Simulation summary

[r²SCAN] Al₂MgLa₂Ca (Cmmm): total spin moment per formula unit = 0.00 μB
[r²SCAN] Pt₅NiNb (P4/mmm): magnetic moment = 1.81 μB/formula unit
[r²SCAN] Rb2V2O5F2 (C2/c): magnetic moment = 0.00 μB/formula unit
[GGA-PBE] EuPdAs (P63/mmc): total magnetic moment per formula unit = 6.58 μB
[r2SCAN-L] AlFeMn (I4mm): total spin moment = 1.52 μB/formula unit
[r2SCAN+rVV10] ZnLa₄Te₃ (Cmmm): total spin moment = 0.00 μB per formula unit
[r2SCAN+rVV10] BaSe₂H₂ (P2₁2₁2₁): magnetic moment = 0.00 μB per formula unit
[GGA-PBEsol] CoErC (P4₂/mmc) (remark: other calculations of this phase find no net moment): net magnetic moment = 3.18 μB per formula unit
[r²SCAN] Nb5VRu4 (P4/mmm): magnetic moment = 0.00 μB/formula unit
[PBE+U] Pt₇CoGd₆ (R3̄) (remark: another spin order may be lower): total magnetic moment = 41.96 μB per formula unit
[r²SCAN] Ti4B2N (P-3m1): total moment μ_tot = 0.00 μB per formula unit
[r2SCAN+U] Cr₂O₃ (R3̄c): total spin moment = 0.00 μB/formula unit
[r²SCAN] Zr2NbCo4Ge2Si2 (Immm): total moment μ_tot = 2.84 μB per formula unit
[rev-vdW-DF2] NiLa₃ (Pnma): net moment per formula unit = 0.00 μB
[r2SCAN+rVV10] CsNO₂ (Amm2): magnetic moment per formula unit = 0.00 μB
[r²SCAN] Tl2Ba3I8 (C2): net magnetic moment = 0.00 μB/formula unit